First-principles data

| Compound | Space group | Theory | Valence spin splitting [meV] | Valence spin splitting coefficient α [eV Å] | Conduction spin splitting [meV] | Conduction spin splitting coefficient α [eV Å] |
|---|---|---|---|---|---|---|
| UO$_{2}$(SeO$_{3}$) | P2$_{1}$/m | r2SCAN+SOC | 0.00 | 0.00 | 0.00 | 0.00 |
| radium lanthanum bismuth oxide (Ra$_{2}$LaBiO$_{6}$) | R$\bar{3}$ | r2SCAN+SOC | 0.00 | 0.00 | 0.00 | 0.00 |